ZnTlAlSiAs₄ (I-4, no. 82) / r2SCAN+rVV10 / total magnetic moment 0.00 μB/formula unit